Calculated properties

When Ga2NSb in Pmc21 (+2.4% uniaxial strain along [100], other dimensions held) is calculated with PET-OMat-S (machine-learned potential), the lowest zone-center optical phonon frequency (negative if imaginary) is 52.71 1/cm.
When CoMn(PO4)2 in P21/m is calculated with r²SCAN+U, the electron density-of-states effective mass is 3.1 m₀, the effective conduction band density of states (300 K) is 1.4e+20 cm⁻³, the energy offset of the next same-spin conduction band is 0.00 eV, the hole effective mass is 1.5 m₀, the hole DOS effective mass is 2.7 m₀ and the Nv at 300 K is 1.1e+20 cm⁻³.
We ran r²SCAN+U on Rb2NpBr2Cl4 in I4/mmm and found that its largest sphere-integrated spin magnetic moment is 2.88 μ_B.
When MnPd2Pt5 in I4/mmm is calculated with DFT (r2SCAN), the elastic stiffness constant C11 is 296 GPa, the elastic stiffness constant C12 is 206 GPa, the elastic stiffness constant C13 is 180 GPa, the elastic stiffness constant C33 is 295 GPa, the elastic stiffness constant C44 is 92.0 GPa and the elastic stiffness constant C66 is 110 GPa.
When SrRuTeO6 in P312 is calculated with DFT (PBEsol), the cell volume per atom is 14.1 A^3/atom.
When CdHg2Zn2Se5 in I-4m2 (+2% biaxial strain in the (001) plane, other dimensions held) is calculated with r²SCAN+SOC, the strain energy per atom is 7.463 meV atom⁻¹ and the average in-plane stress (tensile positive) is 2.170 GPa.
We ran hybrid DFT (HSE06) on Sn2TeS in Pmc21 and found that its calculated min. direct gap is 0.90 eV, its calculated band gap in the presence of spin-orbit coupling is 0.41 eV and its calculated direct band gap with SOC is 0.86 eV.
We ran hybrid DFT (HSE06) on GeSi7C8 in P3m1 and found that its magnetic moment per atom is 0.00 μB/atom.
We ran DFT (r2SCAN) on Sc3Co6CdIn2 in C2/m (remark: without LO-TO splitting) and found that its maximum zone-center phonon frequency (no LO-TO splitting) is 266 1/cm.
When Mo2Si in I4/mcm is calculated with DFT (r2SCAN), the 4d-projected local density of states at the Fermi level per eV per molybdenum atom is 0.96 and the 3p-projected local density of states at the Fermi level per eV per silicon atom is 0.11.
We ran hybrid DFT (HSE06) on ilmenite-type ZnTiO3 in R-3 and found that its calculated electronic band gap is 4.76 eV. Experiment gives it a band gap of 3.1 eV.
We ran r²SCAN+rVV10 on panichiite (ammonium hexachlorostannate(IV)) and found that its elastic stiffness constant C11 is 32.2 GPa, its elastic stiffness constant C12 is 16.6 GPa and its elastic stiffness constant C44 is 14.7 GPa. Experiment gives it a C11 of 21.7 GPa (cubic, single crystal, 292 K), a C12 of 9.5 GPa (cubic, single crystal, 292 K) and a C44 of 10.6 GPa (cubic, single crystal, 292 K).
When the point defect Vac_Mg in magnesium diselenite (MgSe2O5) in Pbcn is calculated with r²SCAN with HSE06 band edges, the zero-phonon line energy E_ZPL for capture of an electron by the defect with charge -1 is 3.16 eV, the reorganisation energy λ for electron capture by a centre of charge -1 is 1.34 eV, the average vibrational quantum for electron capture by a centre of charge -1 is 56 meV, the lower limit of the Huang-Rhys parameter for electron capture at q = -1 is 24.2, the classical electron capture barrier for charge state -1 is 0.61 eV and the emission peak energy for radiative electron capture in charge state -1 is 1.82 eV.
We ran DFT (r2SCAN) on Zr3TaAu8 in Immm (on the lattice of TaNb3Au8) and found that its average nearest-neighbor distance ⟨dNN⟩ is 2.695 angstrom and its mean distance between the zirconium site and the 14 closest atoms is 2.985 angstrom.
We ran r²SCAN+D3(BJ)-ATM on a sheet of MoSSe in Pmmn (2 layers) and found that its CBM depth below vacuum is 4.23 eV.
When LaBiO2Se in P21/m (+3% uniaxial strain along [001], other dimensions held) is calculated with DFT (PBEsol) (remark: without LO-TO splitting), the maximum zone-center phonon frequency (no LO-TO splitting) is 423 1/cm.